First-principles data

According to r2SCAN, the (101) face of MgZnZrO₄ (space group Imma) (top layer half a plane of Mg, then Zn, from the bulk band edges) has a surface IP of 5.06 eV.
At the r2SCAN level, the (100) face of BaGa₂O₃S (space group Imm2) (top layer Ga₂S, then 2 O, from the bulk band edges) shows a surface IP of 6.77 eV.
At the HSE06 level, the (001) surface of LiScF4 (space group I41/a) (ending in 2 F over LiSc, from the bulk band edges) shows a surface IP of 11.19 eV.
According to r²SCAN+rVV10, the (011) surface of BaCu2SnSe4 (space group Ama2) (ending in Se over Ba2Se2, from the bulk band edges) has a surface IP of 4.23 eV.
At the r2SCAN level, the (0001) face of Sc₆TeO₁₂ (space group R3̄) shows a surface IP of 7.01 eV.
According to LDA, the (100) face of MgSeO₄ (space group I4̄) (5.4 Å film) has a surface IP of 8.55 eV.
At the r2SCAN level, the (001) face of RbVO₂(SeO₄)·3H₂O (space group P2₁) (top layer O, then H, from the bulk band edges) shows a surface IP of 7.53 eV.
According to TASK, the (110) face of Li₂CaI₄ (space group C2/m) (13.0 Å film) has a surface IP of 6.92 eV.